Compound; Space group; Theory; Result
Rb2SrSnTe4; I-42m; PET-OMat-S (machine-learned potential); "unit cell volume 655.6 Å³; number of atoms in the cell 16"
Sr2RuTiO6; P4/mmm; MACE-MPA-0 (machine-learned potential); "unit cell volume 124.5 Å³; number of formula units Z 1"
Bi (bismuth); P63/mmc; LDA; "unit cell volume (2 atoms) 60.71 Å³; volume per atom 30.36 Å³"
ordered Cr3Ga0.5Al0.5; Pm-3; PBEsol; "unit cell volume (8 atoms) 94.04 Å³; volume per atom 11.76 Å³"
In4O3Te3; Cm; PBEsol; unit cell volume (Z = 2) 455.3 Å³
Sr4IrPt3Si4; I-42m; PBEsol; "unit cell volume (24 atoms) 549.4 Å³; volume per atom 22.89 Å³"
CsCl-type MnZn; -; r2SCAN; "unit cell volume 28.18 Å³; number of formula units Z 1"
SrAuBi; F-43m; r2SCAN; "unit cell volume 363.3 Å³; number of formula units Z 4"
Ca3Pd4Ga4; I-43m; r2SCAN; "unit cell volume (Z = 2) 456.5 Å³; volume per atom 20.75 Å³"
CaMgAsO4F; C2/c; r2SCAN+D3(BJ)-ATM; unit cell volume (Z = 4) 384.5 Å³
Mn2CoPdN; P4/mmm; r2SCAN; "unit cell volume 60.25 Å³; number of formula units Z 1"
MoPd2Ir; Cmcm; HSEsol; unit cell volume (16 atoms) 227.4 Å³
BiMgIO6; P312; r2SCAN; unit cell volume (9 atoms) 116.7 Å³
SiGeO4; F-43m; MACE-MPA-0 (machine-learned potential); unit cell volume (24 atoms) 460.4 Å³
PdNi3; Fm-3m; PET-OMat-S (machine-learned potential); unit cell volume (Z = 4) 193.3 Å³
TlCeBr4; C2/c; r2SCAN+U; unit cell volume (24 atoms) 916.3 Å³
SrGeTeO6; P312; MACE-MPA-0 (machine-learned potential); "unit cell volume 126.7 Å³; number of formula units Z 1"
Ag2SiS3; Cmc21; PET-MAD-S 1.6 (machine-learned potential); "unit cell volume 510.6 Å³; number of formula units Z 4; volume per atom 21.27 Å³"
CdInAsS; R3m; r2SCAN-L; unit cell volume (hexagonal axes, Z = 3) 328.1 Å³
Y3MnCo8; R-3m; r2SCAN; "unit cell volume (hexagonal axes, Z = 3) 535.7 Å³; volume per atom 14.88 Å³"
Au4Ag3; Immm; r2SCAN; "unit cell volume 243.6 Å³; number of formula units Z 2; volume per atom 17.40 Å³"
Ca6AsNSb2; Fm-3m; r2SCAN; unit cell volume (Z = 4) 1093 Å³
Hf2NiAl3; R-3m; HSE06; "unit cell volume (hexagonal axes) 291.7 Å³; number of formula units Z 3; volume per atom 16.21 Å³"
Ir2RhAg; P3m1; r2SCAN; unit cell volume (4 atoms) 59.04 Å³